Calculated properties

## PtCsAtO6 (P312, no. 149)
r2SCAN shifted to the HSE06 gap results
refractive index at long wavelengths: 2.27
electronic permittivity: 5.14
refractive index at 589 nm: 2.95
birefringence at long wavelengths: 0.484
birefringence at 589 nm: 1.300
onset of direct absorption at 1 per μm: 2.29 eV

## NiTaTi2 (P4/mmm, no. 123)
r2SCAN meta-GGA results
lowest optical phonon at the zone centre (negative if imaginary): 89.80 cm⁻¹

## MgZn3S4 (P-43m), N on S's site
r2SCAN with HSE06 band edges results
zero phonon line (electron capture at charge 0): 2.78 eV
relaxation energy (electron capture at charge 0): 0.47 eV
mean phonon energy (electron capture at charge 0): 41 meV
lower bound on the Huang Rhys factor (electron capture at charge 0): 11.5
classical barrier to nonradiative capture (electron capture at charge 0): 2.83 eV
emission peak if radiative (electron capture at charge 0): 2.31 eV

## Sn3La5Ca (P63/mcm, no. 193)
r2SCAN meta-GGA results
electrons per atom (filled shells, La 5d): 2.3
band centre from the Fermi level (filled shells, La 5d): -1.57 eV
electrons per atom (filled shells, La 4f): 0.1
band centre from the Fermi level (filled shells, La 4f): -1.13 eV
electrons per atom (filled shells, Sn 5s): 1.4
band centre from the Fermi level (filled shells, Sn 5s): -7.16 eV

## ZrK2Si3O9 (P63/m, no. 176)
r2SCAN meta-GGA results
bulk over shear modulus: 1.67
longitudinal sound speed: 6.31 km/s
transverse sound speed: 3.64 km/s
mean sound speed: 4.04 km/s
Debye temperature: 497 K
minimum lattice thermal conductivity: 1.3 W/(m K)

## PbPdPr (P-62m, no. 189)
r2SCAN meta-GGA results
interband ε2 (0.5 eV): 22
interband ε2 (0.75 eV): 27
interband ε2 (1 eV): 49
interband ε2 (1.25 eV): 35
interband ε2 (1.5 eV): 29
interband ε2 (2 eV): 18

## ordered Na1.5Li0.5O (P-1, no. 2), H_i defect
the study of a defect in DD-RSH-CAM (with r2SCAN's lattice and size correction) results
defect's donor level by DD-RSH-CAM, below the conduction-band bottom: 0.83 eV
defect's acceptor level by DD-RSH-CAM, above the valence-band top: 4.90 eV
defect's deepest level by DD-RSH-CAM, from the nearer band edge: 0.83 eV
formation energy of interstitial H⁺ at the valence-band top, from H2 gas, by DD-RSH-CAM: -3.64 eV

## GaLa3Si3 (Imm2, no. 44)
r2SCAN meta-GGA results
magnetisation: 0.067 T
spin polarisation at Fermi level: -6 %

## CoZn3S4 (I-42m, no. 121)
r2SCAN meta-GGA results
largest atomic moment: 2.36 μB
magnetisation: 0.00 T
lead of parallel spins over the best other order: -11 meV per magnetic atom

## Ta2Hf3C5 (C2/m, no. 12), V_C^{0} defect (site 2 of 3), 30-atom cell, chemical potentials of the pure elements
r2SCAN meta-GGA results
defect formation energy: 1.09 eV

## Zr5Si3 (0001) on a Bi2Te3 (0001) substrate
r2SCAN+rVV10 results
shortest distance across: 2.88 Å

## WGaScO6 (P-31c, no. 163)
HSE06 hybrid DFT results
lowest optical phonon at the zone centre (negative if imaginary): 61.96 cm⁻¹

## Ga2PdYb (Cmcm, no. 63)
r2SCAN meta-GGA results
rms displacement at 298 K (Ga, a): 0.101 Å
rms displacement at 298 K (Ga, b): 0.106 Å
rms displacement at 298 K (Ga, c): 0.086 Å

## Ag2O (100)/CaO (100) stack
r2SCAN+rVV10 with HSE06 band edges results
valence offset (film less substrate): 0.601 eV
conduction offset (film less substrate): -3.68 eV

## Ca2SrN2 (P-3m1, no. 164), n-type carriers
HSE06 + spin-orbit coupling results
highest power factor over relaxation time (with a coefficient of at least 100 microvolt per K, 300 K): 2.1 ×10¹⁰ W/(m K² s)

## Hf6Co5Rh (C2/m)
r2SCAN meta-GGA results
energy of formation: -0.41 eV per atom